DFT results

At the DFT code (PBE) level, the TiC/HfO₂ (1.8 nm)/SiO₂ (0.7 nm) stack with 1 Si in the cap plane, 3 N in the O plane and 4 Hf in the contact plane shows a V_GS(th) of -0.0464 V, an EWF of 4.16 eV and a work of separation of 9.07 J m-2.

At the DFT code (LDA) level, TaC on 1.2 nm HfO2 and 0.4 nm SiO2, cap plane with 1 Ta and 1 Ti, oxygen plane with 3 C shows a V_GS(th) of 0.110 V, a channel sheet carrier density of 14.4 10¹²/cm², an EWF of 4.29 eV and a work of separation of 9.06 J m-2.

According to VASP (PBE), the ZrN-gated HfO₂/SiO₂ bilayer (1.8 nm/0.7 nm) containing 3 cap-plane Zr along with 3 O-plane and 4 contact-plane vacancies has a V_GS(th) of 0.0846 V, a channel sheet carrier density of 9.65 10¹²/cm² and an EWF of 4.29 eV.

At the DFT code (LDA) level, the TiN/HfO₂/SiO₂ interface model with HfO₂ and SiO₂ thicknesses of 1.8 and 0.4 nm, 2 Al in its cap plane and 2 N in its oxygen plane shows a V_GS(th) of 0.353 V, a log₁₀ J_g of -2.31 A/cm², an EWF of 4.54 eV and a work of separation of 6.11 J m-2.